Calculations on valence-band holes in Ge1 Se4 Sr2 (Ama2, #40) with r²SCAN + SOC yield a S (600 K, doping 1e+18 cm⁻³) of 701 μV/K, a S (600 K, doping 1e+19 cm⁻³) of 503 μV/K, a S (600 K, doping 1e+20 cm⁻³) of 308 μV/K and a S (600 K, doping 1e+21 cm⁻³) of 125 μV/K.
Calculations on holes in BaCuSb (P63/mmc) with r²SCAN + SOC (remark: The undoped crystal's own electrons and holes change the coefficient by 10 μV/K or more up to 10²⁰ per cm³ at 300 K, up to 10²⁰ at 600 K and up to 10²⁰ at 900 K, and the second set's often at heavier doping and lower temperature too. Those values, of which some even have their sign reversed, hang on the overlap, and on giving electrons and holes the same relaxation time. r2SCAN can close a real gap. HSE06 gives these bands no gap) yield a S (600 K, doping 1e+18 cm⁻³) of -5 μV/K, a S (600 K, doping 1e+19 cm⁻³) of -1 μV/K, a S (600 K, doping 1e+20 cm⁻³) of 37 μV/K and a S (600 K, doping 1e+21 cm⁻³) of 36 μV/K.